| formula | symmetry | system | functional | computed bandgap energy [eV] |
|---|---|---|---|---|
| Al3 As2 In1 Sb2 | R3m, no. 160 | (0001)-plane biaxial strain: +1.5% | DFT-HSE06 | 1.0 |